crystal	symmetry	case	functional	remark	result	lab value
diamond cubic Si	Fd-3m	Al on Si's site next to interstitial Si	HSE06	Al_Si–Si_i(+2) has rearranged away from the named sites	Eb (positive means attraction) for EF at the VBM 2.10 eV	-
BaZr(AsO4)2	C2/m	electrons	r2SCAN with spin–orbit coupling	-	Seebeck coefficient at 900 K and a carrier concentration of 1e+18 cm⁻³ -668 μV/K; Seebeck coefficient at 900 K and a carrier concentration of 1e+19 cm⁻³ -470 μV/K; Seebeck coefficient at 900 K and a carrier concentration of 1e+20 cm⁻³ -272 μV/K; Seebeck coefficient at 900 K and a carrier concentration of 1e+21 cm⁻³ -88 μV/K	-
Ge1 La6 Sb2	Amm2	-	r2SCAN+D3(BJ)	-	formation energy from the elements -1.0 eV atom⁻¹	-
Al1 Fe3 Rh12	P4/mmm	-	r²SCAN	-	avg. Bader charge (Fe) 0.79 e; avg. Bader charge (Rh) -0.37 e; avg. Bader charge (Al) 2.05 e	-
Al1 Hf3 Sb2 Zr3	P-62m	-	r²SCAN	-	ε′(633 nm) -0.41; ε2 at 633 nm 23	-
Na2Fe2OTe2	I4/mmm	-	HSE06	-	largest on-site spin moment 3.537 μ_B	-
Al8 Ga1 Zn2	C2/m	-	r²SCAN	-	calculated band gap 0.0 eV	-
Cl3 Y1	P63/mmc	-	HSE06	-	calculated band gap 4.7 eV	-
Ba7 Ga10	R-3m	-	r²SCAN	-	d ln M/d ln V -0.41; B 33.4 GPa	-
Bi1 Dy1 O6 Sr2	R-3	-	r²SCAN	-	formation energy from the elements -2.7 eV atom⁻¹	-
Ti6WAl5	Cmmm	-	r²SCAN	-	plasma frequency ωp 2.79 eV; root mean square (RMS) electron velocity on the Fermi surface 2.33 ×10⁵ m/s; ρ0λ product 15.7 ×10⁻¹⁶ Ω m²; lowest free-carrier plasma energy 2.47 eV; largest principal value of ωp 3.04 eV; figure of merit ρλ along the optimal transport axis 13.1 ×10⁻¹⁶ Ω m²	-
Cu3 Ni4	I4/mmm	-	r²SCAN	-	V/N 11 Å³ per atom	-
Ag1 Al1 O8 Se2	C2/m	-	PBEsol	-	wavenumber of the lowest-lying optical phonon at the Brillouin zone centre (negative if imaginary) 34.54 cm-1; average high-frequency dielectric constant 3.445; directionally averaged long-wavelength refractive index 1.856	-
Cd1 Cl8 Co2 K1	P-1	-	r2SCAN+U+rVV10	-	electron density-of-states effective mass 7.7 m₀; 300 K effective density of conduction-band states NC 5.4e+20 cm^-3; energy offset of the next same-spin conduction band 2.58 eV; effective mass of holes 16 m₀; density of states effective mass of holes 10 m₀; valence-band effective DOS at 300 K 8e+20 cm^-3	-
Ni2CuGa	Pmmn	-	r²SCAN	-	occupation n_4p per Ga atom 2.7; centroid of the occupied Ga 4p PDOS (EF = 0) -4.17 eV	-
AlVO3	R-3	-	spin-polarised G0W0@HSE06	-	HSE06+G0W0 offset of the lowest empty d level above the conduction band minimum 0.00 eV	-
Np2 Pu1 S6	Immm	-	HSE06	-	calculated band gap 1.1 eV	-
Ga1 Mn1 Mo1 O6	P42nm	-	r2SCAN+U	-	mean Bader atomic volume of manganese 6.8 Å³; mean Bader atomic volume of gallium 6.8 Å³; mean Bader atomic volume of molybdenum 9.2 Å³; mean Bader atomic volume of oxygen 11.4 Å³	-
YTaRu2	Fm-3m	-	r²SCAN	-	volume-normalized absorption cross section of a small nanosphere in water (400–700 nm) 12 μm²/μm³; volume-normalized absorption cross section of a small nanosphere in water (700–1350 nm) 4.0 μm²/μm³	-
As1 N2 Se2	C2/m	-	r2SCAN+rVV10	-	As 4s partial density of states at the Fermi level per eV per As atom 0.34; As 4p partial density of states at the Fermi level per eV per As atom 0.029; N 2p partial density of states at the Fermi level per eV per N atom 0.004; Se 4p partial density of states at the Fermi level per eV per Se atom 0.74	-
Ca2 Cu1 Ni1	R3m	-	r2SCAN+rVV10	-	plasma frequency ωp 4.39 eV; root mean square (RMS) electron velocity on the Fermi surface 5.39 ×10⁵ m/s; ρ0λ product 14.5 ×10⁻¹⁶ Ω m²; lowest free-carrier plasma energy 4.27 eV; largest principal value of ωp 4.45 eV; figure of merit ρλ along the optimal transport axis 13.3 ×10⁻¹⁶ Ω m²	-
F3 Ga1 V1	Pm-3m	-2% biaxial strain in the (001) plane	r2SCAN0	-	magnetic moment 0.0 μB per atom	-
Mg2 P2 Rh5 Si1	P4/mbm	-	r²SCAN	-	intensity reflection coefficient at 450 nm 47 %; intensity reflection coefficient at 550 nm 50 %; intensity reflection coefficient at 633 nm 50 %; intensity reflection coefficient at 650 nm 51 %	-
Nb2 O5	P-1	at 16 GPa	HSE06+D3	-	calculated band gap 3.6 eV	Nb2 O5 (amorphous) at ambient pressure: band gap = 3.4 eV
YTiMnSi2	I-4m2	-	r²SCAN	-	formation energy from the elements -0.7 eV atom⁻¹	-
Bi1 S4 Sb3 Se2	Cm	-	HSE06+D3(BJ)	-	direction-averaged hole mass mh (harmonic mean) 0.288 m₀; maximum phonon frequency at Γ (simulation cell) 284.4 cm-1	-
Cr1 Na3 Sc3 Se8	R-3m	-	r²SCAN	-	electric field gradient Vzz at Na -0.40 ×10²¹ V/m²; sodium electric field gradient (EFG) asymmetry parameter 0.14; Na quadrupolar coupling magnitude 0.997 MHz; frequency of the uppermost Na NQR line 0.500 MHz; electric field gradient Vzz at Sc 0.61 ×10²¹ V/m²; scandium electric field gradient (EFG) asymmetry parameter 0.47	-
Sn2SeS3	R-3m	-	r2SCAN+rVV10	-	V/N 24 Å³ per atom	-
amorphous Si72Li28 oxide	-	-	r2SCAN+rVV10	a learned potential made the glass; this method failed its lab check; its conductivities tend to be low	Allen–Feldman thermal conductivity κAF at T = 600 K 1.15 W/(m·K)	-
Sn2As5	C2/m	-	HSE06	-	calculated band gap 1.0 eV	-
Mn6 Ni1 Pd5	Immm	-	PBEsol	not the ground state	density of states N(E) averaged over approximately EF ± 0.4 eV 0.580 states/eV per atom; near-EF spin polarization -40.68 %; largest on-site spin moment 3.866 μ_B	-
Li1 Sn1 Te2	C2/c	-	r2SCAN+rVV10	-	G 22 GPa; Young's modulus 54 GPa	-